Within DFT (r2SCAN), Pt3 Ta2 Zn1 [P4/mmm, no. 123] is found to have a ηQ(Ta) of 0.00.